Calculated properties

Calculations on L11 CuNi with DFT-LDA (remark: doubtful) yield a magnetic moment per formula unit of 0.08 μB. Calculations on the indium tin bromide InSnBr₄ [#12] with r²SCAN yield a net moment of 0.00 μB/formula unit. With r²SCAN, we obtain for the lutetium yttrium rhodium boride LuYRh₈B₈ [#115] a magnetic moment of 0.00 μB per formula unit. With r²SCAN, we obtain for SrAu₂Zn₂ intermetallic [#139] a net magnetic moment of 0.00 μB per formula unit. Calculations on the yttrium thorium nitride Y₄ThN₄ [#166] with r²SCAN yield a total spin moment per formula unit of 0.00 μB. With revPBE, we obtain for the strontium hafnium ruthenium oxide Sr₂HfRuO₆ [#87] a net moment of 2.0 μB/formula unit. With r²SCAN, we obtain for TlAsTeO₆ [#163] a total spin moment of 0.00 μB/formula unit. Calculations on Zn2Mn(AsO4)2 [P-1] with r2SCAN+U yield a magnetic moment of 0.00 μB/formula unit. With DFT-LDA, we obtain for TiRhCoCu intermetallic [#216] a total magnetic moment of 0.20 μB per formula unit. Calculations on Ti3FeIr4B2 [P4/mbm] with r²SCAN yield a net magnetic moment per formula unit of 0.00 μB. With r²SCAN, we obtain for MgMnAu₂ intermetallic [#225] a magnetic moment per formula unit of 4.35 μB. Calculations on L12-ordered Ni₃Co with AM05+SOC yield a magnetic moment of 3.63 μB/formula unit. Calculations on the strontium vanadium oxide SrV₆O₁₁ [#9] with r2SCAN+U yield a total spin moment per formula unit of 6.00 μB. Calculations on the sodium vanadium molybdenum chloride NaVMoCl₆ [#149] with r2SCAN+U+rVV10 yield a total magnetic moment of 6.00 μB per formula unit. Calculations on KAsS₂ [#9] with r2SCAN+rVV10 yield a total magnetic moment of 0.00 μB per formula unit. With r²SCAN, we obtain for VSi [R-3m] a net magnetic moment per formula unit of 0.00 μB. Calculations on Ba₂CoIr₃Cu₂ intermetallic [#6] with r2SCAN+rVV10 (remark: another spin order may be lower) yield a magnetic moment per formula unit of 2.54 μB. Calculations on MnFe₂Ni intermetallic [#139] with HSE12s yield a total magnetic moment of 11.46 μB/formula unit. With r²SCAN, we obtain for the magnesium platinum gold boride Mg₃Pt₃Au₂B [#12] a magnetic moment per formula unit of 0.00 μB. With r²SCAN, we obtain for CaTa₂Ni₄ intermetallic [#139] a net magnetic moment of 0.00 μB per formula unit. With r²SCAN, we obtain for LuFe₂ intermetallic [#194] a total magnetic moment per formula unit of 3.83 μB. With r²SCAN, we obtain for the tantalum molybdenum boride TaMoB₃ [#63] a net magnetic moment of 0.00 μB per formula unit. With LDA (VWN), we obtain for CoPd₅ intermetallic [#65] a magnetic moment per formula unit of 3.72 μB. With PBE+U, we obtain for Rb₂NiAs₂O₇ [#18] (remark: another spin order may be lower) a net magnetic moment of 2.00 μB per formula unit.